DFT results

Within DFT-r2SCAN, a neutral Y vacancy in trigonal Al2YGe2 [#164] (Y-rich limit) is found to have an E_f (unrelaxed) of 2.29 eV.